Simulation summary

Within DFT (r2SCAN), NbCo2Pd in P4/mmm is found to have a resistivity times mean free path along worst axis of 21.3 ×10⁻¹⁶ Ω m² and a spin polarisation of current of -31 %.

Pd<sub>3</sub>PtAl<sub>4</sub> in #146 was studied in DFT (r2SCAN), where its resistivity times mean free path along worst axis equals 23.8 ×10⁻¹⁶ Ω m².

TiTaW4 in Cmmm was studied in DFT (r2SCAN), where its resistivity times mean free path along worst axis equals 15.1 ×10⁻¹⁶ Ω m².

NbCoNi<sub>6</sub> in #12 was studied in DFT (r2SCAN), where its resistivity times mean free path along worst axis equals 17.9 ×10⁻¹⁶ Ω m² and its spin polarisation of current equals 39 %.

WCrP<sub>2</sub> in #26 was studied in DFT (r2SCAN), where its resistivity times mean free path along worst axis equals 34.4 ×10⁻¹⁶ Ω m².

Within DFT (r2SCAN), LaVNiP<sub>2</sub> in #119 is found to have a resistivity times mean free path along worst axis of 42.0 ×10⁻¹⁶ Ω m² and a spin polarisation of current of 85 %.

HfMnAu<sub>6</sub> in #12 was studied in DFT (r2SCAN), where its resistivity times mean free path along worst axis equals 20.7 ×10⁻¹⁶ Ω m² and its spin polarisation of current equals 9 %.

Sc<sub>2</sub>CoNiGa<sub>4</sub> in #38 was studied in DFT (r2SCAN), where its resistivity times mean free path along worst axis equals 17.0 ×10⁻¹⁶ Ω m².

Nb<sub>2</sub>MoIr in #123 was studied in DFT (r2SCAN), where its resistivity times mean free path along worst axis equals 9.55 ×10⁻¹⁶ Ω m².

Within DFT (r2SCAN), Ba<sub>2</sub>AuAl<sub>4</sub>Si<sub>3</sub> in #115 is found to have a resistivity times mean free path along worst axis of 117 ×10⁻¹⁶ Ω m².

AuBe<sub>12</sub> in #139 was studied in DFT (r2SCAN), where its resistivity times mean free path along worst axis equals 15.4 ×10⁻¹⁶ Ω m².

HfCuZn<sub>11</sub> in #12 was studied in DFT (r2SCAN), where its resistivity times mean free path along worst axis equals 22.9 ×10⁻¹⁶ Ω m².

Within r²SCAN+rVV10, LaBi5 in Cmmm is found to have a resistivity times mean free path along worst axis of 18.9 ×10⁻¹⁶ Ω m².

Y11Co4Al9 in Cmmm was studied in DFT (r2SCAN), where its resistivity times mean free path along worst axis equals 103 ×10⁻¹⁶ Ω m².

Within DFT (r2SCAN), Sr2RhSi in Amm2 is found to have a resistivity times mean free path along worst axis of 92.3 ×10⁻¹⁶ Ω m².

Within DFT (r2SCAN), TiAuGa<sub>2</sub> in #123 is found to have a resistivity times mean free path along worst axis of 13.7 ×10⁻¹⁶ Ω m².

Ca<sub>2</sub>RhGe<sub>2</sub> in #12 was studied in DFT (r2SCAN), where its resistivity times mean free path along worst axis equals 63.0 ×10⁻¹⁶ Ω m².

Ag2ZnGa8 in C2/m was studied in DFT (r2SCAN), where its resistivity times mean free path along worst axis equals 17.5 ×10⁻¹⁶ Ω m².

Within DFT (r2SCAN), LaMg<sub>3</sub>Rh<sub>4</sub> in #123 is found to have a resistivity times mean free path along worst axis of 12.2 ×10⁻¹⁶ Ω m².

Within DFT (r2SCAN), Th2Al2C3 in Pnnm is found to have a resistivity times mean free path along worst axis of 902 ×10⁻¹⁶ Ω m².

Li<sub>4</sub>V<sub>2</sub>(HPO<sub>4</sub>)<sub>3</sub>(PO<sub>4</sub>) in #1 was studied in r²SCAN+U, where its resistivity times mean free path along worst axis equals 416 ×10⁻¹⁶ Ω m² and its spin polarisation of current equals 100 %.

Y<sub>2</sub>Pt<sub>9</sub>In in #123 was studied in DFT (r2SCAN), where its resistivity times mean free path along worst axis equals 15.3 ×10⁻¹⁶ Ω m².

Within DFT (r2SCAN), Ti2C in R-3m is found to have a resistivity times mean free path along worst axis of 18.8 ×10⁻¹⁶ Ω m².

Ni2Rh9Pt in P4/mmm was studied in DFT (r2SCAN), where its resistivity times mean free path along worst axis equals 12.3 ×10⁻¹⁶ Ω m².